Computed values

r2SCAN gives NdCuSi in P63/mmc, hexagonal an energy above the convex hull of 0.0 meV/atom, a DOS(E_F) of 0.43 per eV per atom, a Sommerfeld parameter γ from the bare DOS at E_F of 3.06 mJ/(mol K²) and a ρ_calc of 6.43 g/cc. r2SCAN gives ScPt3Si2 in C2/m, monoclinic an energy above the convex hull of 52 meV/atom, an E_coh of 6.08 eV atom⁻¹, a DOS(E_F) of 0.41 per eV per atom, a Sommerfeld parameter γ from the bare DOS at E_F of 5.82 mJ/(mol K²), a ρ_calc of 11.86 g/cc and a ΔH_f (incl. SOC) of -0.986 eV atom⁻¹. r2SCAN gives SrYIn in I4/mmm an energy above the convex hull of 63 meV/atom, an E_coh of 3.19 eV atom⁻¹, a DOS(E_F) of 0.24 per eV per atom, a Sommerfeld parameter γ from the bare DOS at E_F of 1.68 mJ/(mol K²) and a ρ_calc of 4.50 g/cc. r2SCAN predicts that V6Ni16Si7 G-phase has an energy above the convex hull of 0.0 meV/atom, an E_coh of 5.16 eV atom⁻¹, a DOS(E_F) of 0.64 per eV per atom, a Sommerfeld parameter γ from the bare DOS at E_F of 43.8 mJ/(mol K²) and a ρ_calc of 7.20 g/cc. r2SCAN predicts that LiUS2 in R-3m, rhombohedral has an energy above the convex hull of 41 meV/atom, an E_coh of 4.98 eV atom⁻¹, a DOS(E_F) of 0.09 per eV per atom, a Sommerfeld parameter γ from the bare DOS at E_F of 0.84 mJ/(mol K²), a ρ_calc of 6.10 g/cc and a ΔH_f (incl. SOC) of -1.726 eV atom⁻¹. r2SCAN gives Ti6MoIn in R-3m, rhombohedral an energy above the convex hull of 23 meV/atom, an E_coh of 4.64 eV atom⁻¹, a DOS(E_F) of 0.87 per eV per atom, a Sommerfeld parameter γ from the bare DOS at E_F of 16.40 mJ/(mol K²) and a ρ_calc of 5.86 g/cc. r2SCAN gives LaAu2 in I41/amd, tetragonal an energy above the convex hull of 43 meV/atom, an E_coh of 4.43 eV atom⁻¹, a DOS(E_F) of 0.48 per eV per atom, a Sommerfeld parameter γ from the bare DOS at E_F of 3.39 mJ/(mol K²), a ρ_calc of 11.67 g/cc and a ΔH_f (incl. SOC) of -0.860 eV atom⁻¹. r2SCAN predicts that WCr7 in R-3m has an energy above the convex hull of 76 meV/atom, an E_coh of 3.97 eV atom⁻¹, a DOS(E_F) of 0.14 per eV per atom, a Sommerfeld parameter γ from the bare DOS at E_F of 2.64 mJ/(mol K²), a ρ_calc of 8.56 g/cc and a ΔH_f (incl. SOC) of 0.080 eV atom⁻¹. r2SCAN predicts that Y5MgRh6 in Immm, orthorhombic has an energy above the convex hull of 0.0 meV/atom, an E_coh of 5.40 eV atom⁻¹, a DOS(E_F) of 0.31 per eV per atom, a Sommerfeld parameter γ from the bare DOS at E_F of 8.9 mJ/(mol K²) and a ρ_calc of 7.87 g/cc. r2SCAN+rVV10 gives Y3AuTe2 in Fddd, orthorhombic an energy above the convex hull of 45 meV/atom, an E_coh of 4.99 eV atom⁻¹, a DOS(E_F) of 0.70 per eV per atom, a Sommerfeld parameter γ from the bare DOS at E_F of 9.90 mJ/(mol K²), a ρ_calc of 7.06 g/cc and a ΔH_f (incl. SOC) of -1.362 eV atom⁻¹. r2SCAN gives BaAg6In6 in Immm, orthorhombic an energy above the convex hull of 18 meV/atom, an E_coh of 2.80 eV atom⁻¹, a DOS(E_F) of 0.31 per eV per atom, a Sommerfeld parameter γ from the bare DOS at E_F of 9.4 mJ/(mol K²) and a ρ_calc of 8.55 g/cc. r2SCAN gives Ca3CuAl3Sn2 in P-62m, hexagonal an energy above the convex hull of 68 meV/atom, an E_coh of 3.51 eV atom⁻¹, a DOS(E_F) of 0.25 per eV per atom, a Sommerfeld parameter γ from the bare DOS at E_F of 5.40 mJ/(mol K²), a ρ_calc of 4.09 g/cc and a ΔH_f (incl. SOC) of -0.462 eV atom⁻¹. r2SCAN predicts that YCuZnAl in F-43m, cubic has an energy above the convex hull of 98 meV/atom, an E_coh of 3.64 eV atom⁻¹, a DOS(E_F) of 0.25 per eV per atom, a Sommerfeld parameter γ from the bare DOS at E_F of 2.36 mJ/(mol K²) and a ρ_calc of 5.92 g/cc. r2SCAN+rVV10 predicts that Zr2PS2 in R-3m, rhombohedral has an energy above the convex hull of 36 meV/atom, an E_coh of 6.01 eV atom⁻¹, a DOS(E_F) of 0.34 per eV per atom, a Sommerfeld parameter γ from the bare DOS at E_F of 4.05 mJ/(mol K²) and a ρ_calc of 4.40 g/cc. r2SCAN gives Fe4Rh4Ir5 in I4/m, tetragonal an energy above the convex hull of 55 meV/atom, an E_coh of 5.95 eV atom⁻¹, a DOS(E_F) of 0.83 per eV per atom, a Sommerfeld parameter γ from the bare DOS at E_F of 25.5 mJ/(mol K²), a ρ_calc of 15.06 g/cc and a ΔH_f (incl. SOC) of -0.100 eV atom⁻¹. r2SCAN+rVV10 predicts that Ag2NiV2Te6 in P-1, triclinic has an energy above the convex hull of 125 meV/atom, an E_coh of 3.53 eV atom⁻¹, a DOS(E_F) of 0.21 per eV per atom, a Sommerfeld parameter γ from the bare DOS at E_F of 5.4 mJ/(mol K²), a ρ_calc of 6.53 g/cc and a ΔH_f (incl. SOC) of -0.235 eV atom⁻¹. r2SCAN predicts that Zr2Al3Si2 in C2/m, monoclinic has an energy above the convex hull of 43 meV/atom, an E_coh of 5.04 eV atom⁻¹, a DOS(E_F) of 0.36 per eV per atom, a Sommerfeld parameter γ from the bare DOS at E_F of 6.02 mJ/(mol K²) and a ρ_calc of 4.54 g/cc. r2SCAN gives Zr6Co2Au in Immm, orthorhombic an energy above the convex hull of 69 meV/atom, an E_coh of 5.46 eV atom⁻¹, a DOS(E_F) of 0.79 per eV per atom, a Sommerfeld parameter γ from the bare DOS at E_F of 16.83 mJ/(mol K²), a ρ_calc of 8.13 g/cc and a ΔH_f (incl. SOC) of -0.252 eV atom⁻¹. r2SCAN predicts that Y2Pt3Si2 in Pbam, orthorhombic has an energy above the convex hull of 0.0 meV/atom, an E_coh of 6.24 eV atom⁻¹, a DOS(E_F) of 0.23 per eV per atom, a Sommerfeld parameter γ from the bare DOS at E_F of 3.78 mJ/(mol K²), a ρ_calc of 11 g/cc and a ΔH_f (incl. SOC) of -1.278 eV atom⁻¹. r2SCAN predicts that NiGeTe in Pmn21, orthorhombic has an energy above the convex hull of 61 meV/atom, an E_coh of 3.75 eV atom⁻¹, a DOS(E_F) of 0.39 per eV per atom, a Sommerfeld parameter γ from the bare DOS at E_F of 2.79 mJ/(mol K²), a ρ_calc of 7.50 g/cc and a ΔH_f (incl. SOC) of -0.143 eV atom⁻¹. r2SCAN predicts that CaMg2In8 in C2/m, monoclinic has an energy above the convex hull of 43 meV/atom, an E_coh of 2.43 eV atom⁻¹, a DOS(E_F) of 0.39 per eV per atom, a Sommerfeld parameter γ from the bare DOS at E_F of 10.0 mJ/(mol K²) and a ρ_calc of 6.09 g/cc. r2SCAN predicts that BaRuAsF in P4/nmm, tetragonal has an energy above the convex hull of 0.0 meV/atom, an E_coh of 5.11 eV atom⁻¹, a DOS(E_F) of 0.17 per eV per atom, a Sommerfeld parameter γ from the bare DOS at E_F of 1.60 mJ/(mol K²) and a ρ_calc of 6.71 g/cc. r2SCAN gives ScRh3As2 in C2/m an energy above the convex hull of 55 meV/atom, an E_coh of 5.17 eV atom⁻¹, a DOS(E_F) of 0.32 per eV per atom, a Sommerfeld parameter γ from the bare DOS at E_F of 4.50 mJ/(mol K²) and a ρ_calc of 8.71 g/cc. r2SCAN predicts that Hf3Mn4Ge4 in Immm, orthorhombic has an energy above the convex hull of 71 meV/atom, an E_coh of 4.79 eV atom⁻¹, a DOS(E_F) of 0.43 per eV per atom, a Sommerfeld parameter γ from the bare DOS at E_F of 11.1 mJ/(mol K²), a ρ_calc of 9.74 g/cc and a ΔH_f (incl. SOC) of -0.473 eV atom⁻¹. r2SCAN gives Ba3Ga2Al4 in P-6m2, hexagonal an energy above the convex hull of 31 meV/atom, an E_coh of 3.28 eV atom⁻¹, a DOS(E_F) of 0.47 per eV per atom, a Sommerfeld parameter γ from the bare DOS at E_F of 9.90 mJ/(mol K²) and a ρ_calc of 3.99 g/cc. r2SCAN predicts that ScRuH in Pmma, orthorhombic has an energy above the convex hull of 0.0 meV/atom, an E_coh of 4.84 eV atom⁻¹, a DOS(E_F) of 0.16 per eV per atom, a Sommerfeld parameter γ from the bare DOS at E_F of 1.14 mJ/(mol K²) and a ρ_calc of 6.84 g/cc. r2SCAN gives Ta2PtAl in P4mm an energy above the convex hull of 112 meV/atom, an E_coh of 6.82 eV atom⁻¹, a DOS(E_F) of 0.42 per eV per atom, a Sommerfeld parameter γ from the bare DOS at E_F of 4.00 mJ/(mol K²), a ρ_calc of 14.91 g/cc and a ΔH_f (incl. SOC) of -0.518 eV atom⁻¹. r2SCAN gives La2Cu2In in Cmmm an energy above the convex hull of 6 meV/atom, an E_coh of 3.98 eV atom⁻¹, a DOS(E_F) of 0.77 per eV per atom, a Sommerfeld parameter γ from the bare DOS at E_F of 9.10 mJ/(mol K²) and a ρ_calc of 7.07 g/cc. r2SCAN predicts that Hf2InN in R-3m, rhombohedral has an energy above the convex hull of 43 meV/atom, an E_coh of 6.07 eV atom⁻¹, a DOS(E_F) of 0.35 per eV per atom, a Sommerfeld parameter γ from the bare DOS at E_F of 3.28 mJ/(mol K²), a ρ_calc of 12.04 g/cc and a ΔH_f (incl. SOC) of -1.097 eV atom⁻¹. r2SCAN gives Pd6SiSb2 in P-62m an energy above the convex hull of 0.0 meV/atom, an E_coh of 4.35 eV atom⁻¹, a DOS(E_F) of 0.44 per eV per atom, a Sommerfeld parameter γ from the bare DOS at E_F of 9.45 mJ/(mol K²), a ρ_calc of 10.2 g/cc and a ΔH_f (incl. SOC) of -0.522 eV atom⁻¹. As measured, LiSn (ζ) has a formation enthalpy of -70.2 kJ/mol. r2SCAN predicts that LiSn in P2/m, monoclinic has an energy above the convex hull of 0.0 meV/atom, an E_coh of 2.75 eV atom⁻¹, a DOS(E_F) of 0.26 per eV per atom, a Sommerfeld parameter γ from the bare DOS at E_F of 1.24 mJ/(mol K²), a ρ_calc of 5.07 g/cc and a ΔH_f (incl. SOC) of -0.328 eV atom⁻¹. r2SCAN predicts that La3Mg2Pd3 in P63/mcm, hexagonal has an energy above the convex hull of 48 meV/atom, an E_coh of 4.10 eV atom⁻¹, a DOS(E_F) of 0.76 per eV per atom, a Sommerfeld parameter γ from the bare DOS at E_F of 14.32 mJ/(mol K²) and a ρ_calc of 6.69 g/cc.